Computed values

We ran r²SCANh on K2SnSeTe (P2_1/m, no. 11) (ε_[010] = +1.5%, uniaxial) and found that its calculated Eg is 1.4 eV.
We ran r²SCAN+rVV10 on Sc3In3TiSe8 (R-3m, no. 166) and found that its fraction of incident sunlight absorbed by an opaque specimen is 65 %, its luminous transmittance T_lum for a 10 nm thin film is 48 %, its hyperbolic bandwidth is 0.00 eV and its mean imaginary part of the interband dielectric function from 800 to 2500 nm is 4.7.
We ran DFT (r2SCAN) on NbV6W5 (Immm, no. 71) and found that its DOS at the Fermi level is 1.00 per eV per atom.
When Ba2ScAgO4 (P4/mmm, no. 123) is calculated with vdW-DF3-opt1, the lowest optical-branch frequency at the BZ center (negative for an imaginary mode) is 81.53 cm⁻¹.
When In2Al2SbAs3 (P-4m2, no. 115) is calculated with MACE-MPA-0 (machine-learned potential), the average volume per atom is 28 A^3/atom.
We ran r²SCAN on a learned potential's paths on sulfur hopping between interstitial positions in BiScS3 (R3c, no. 161) (path: the easiest) and found that its diffusion energy barrier is 0.45 eV.
When C5H5NO3S (P2_1/c, no. 14) is calculated with r²SCAN+rVV10, the average electron effective mass is 2.11 m_0.
We ran DFT-LDA on dititanium trisulfide (R-3m, no. 166) and found that its lowest optical-branch frequency at the BZ center (negative for an imaginary mode) is 126.3 cm⁻¹.